First-principles data

LaPd2GeSi (I4mm) by r²SCAN => electric field gradient Vzz at Si 2.43 ×10²¹ V/m², silicon electric field gradient (EFG) asymmetry parameter 0.00
Ba2BrGdO3 (P4/nmm) by r²SCAN => electric field gradient Vzz at Gd 24.0 ×10²¹ V/m², gadolinium electric field gradient (EFG) asymmetry parameter 0.00, unsigned quadrupole coupling constant (QCC) of Gd 737 MHz, max. NQR freq. (Gd) 368 MHz, electric field gradient Vzz at Br 2.30 ×10²¹ V/m², bromine electric field gradient (EFG) asymmetry parameter 0.00
CuGeNd3S7 (P63) by r²SCAN => electric field gradient Vzz at Cu 8.30 ×10²¹ V/m², copper electric field gradient (EFG) asymmetry parameter 0.00, unsigned quadrupole coupling constant (QCC) of Cu 44.1 MHz, max. NQR freq. (Cu) 22.1 MHz, electric field gradient Vzz at Ge -2.34 ×10²¹ V/m², germanium electric field gradient (EFG) asymmetry parameter 0.00
GaNi8P2 (P-1) by r²SCAN => electric field gradient Vzz at Ga 9.10 ×10²¹ V/m², gallium electric field gradient (EFG) asymmetry parameter 0.17, unsigned quadrupole coupling constant (QCC) of Ga 37.6 MHz, max. NQR freq. (Ga) 18.9 MHz, electric field gradient Vzz at P -2.87 ×10²¹ V/m², phosphorus electric field gradient (EFG) asymmetry parameter 0.79
GaHf3N2 (P63/mmc) by r²SCAN => electric field gradient Vzz at Ga -14.3 ×10²¹ V/m², gallium electric field gradient (EFG) asymmetry parameter 0.00, unsigned quadrupole coupling constant (QCC) of Ga 59.2 MHz, max. NQR freq. (Ga) 29.6 MHz, electric field gradient Vzz at N -0.26 ×10²¹ V/m², nitrogen electric field gradient (EFG) asymmetry parameter 0.00
Ni2SnSr (P63/mmc) by r²SCAN => electric field gradient Vzz at Sr -8.30 ×10²¹ V/m², strontium electric field gradient (EFG) asymmetry parameter 0.00, unsigned quadrupole coupling constant (QCC) of Sr 61.2 MHz, max. NQR freq. (Sr) 10.2 MHz, electric field gradient Vzz at Ni 3.18 ×10²¹ V/m², nickel electric field gradient (EFG) asymmetry parameter 0.00
HfN2Y (R-3m) by r²SCAN => electric field gradient Vzz at Y -3.41 ×10²¹ V/m², yttrium electric field gradient (EFG) asymmetry parameter 0.00, electric field gradient Vzz at Hf 3.50 ×10²¹ V/m², hafnium electric field gradient (EFG) asymmetry parameter 0.00, unsigned quadrupole coupling constant (QCC) of Hf 285 MHz, max. NQR freq. (Hf) 61.1 MHz
B2FeHf2 (Cmmm) by r²SCAN => electric field gradient Vzz at Hf -5.68 ×10²¹ V/m², hafnium electric field gradient (EFG) asymmetry parameter 0.01, unsigned quadrupole coupling constant (QCC) of Hf 463 MHz, max. NQR freq. (Hf) 99.2 MHz, electric field gradient Vzz at Fe 1.37 ×10²¹ V/m², iron electric field gradient (EFG) asymmetry parameter 0.01